DFT results

formula  symmetry  expt.  method  remark  result
zirconium silicon sulfide  P4/nmm, No. 129  -  OFR2  the same as without the splitting, since it is a metal in OFR2  frequency of the highest optical mode at Γ with LO–TO splitting 345 1/cm
CuCrO2  R-3m  -  RPBE  -  frequency of the highest optical mode at Γ with LO–TO splitting 672 1/cm
zinc-blende ZnS  -  zone-centre LO phonon 351 cm⁻¹ (zincblende, Raman)  PBE+D3  -  frequency of the highest optical mode at Γ with LO–TO splitting 340 1/cm; Γ-point LO phonon wavenumber 340 1/cm